Computed values

| formula | symmetry | theory | result |
|---|---|---|---|
| tetragonal RhZr2Hf | P4/mmm | r2SCAN meta-GGA | electrons per atom (filled shells, Hf 5d) 3.1; band centre from the Fermi level (filled shells, Hf 5d) -1.23 eV; electrons per atom (filled shells, Zr 4d) 3.0; band centre from the Fermi level (filled shells, Zr 4d) -1.91 eV; electrons per atom (filled shells, Rh 4d) 8.3; band centre from the Fermi level (filled shells, Rh 4d) -2.96 eV |
| Cu6Zn5Si | Cmmm | r2SCAN meta-GGA | electrons per atom (filled shells, Cu 3d) 9.8; band centre from the Fermi level (filled shells, Cu 3d) -3.77 eV; electrons per atom (filled shells, Zn 3d) 10; band centre from the Fermi level (filled shells, Zn 3d) -7.96 eV; electrons per atom (filled shells, Si 3p) 3.7; band centre from the Fermi level (filled shells, Si 3p) -4.63 eV |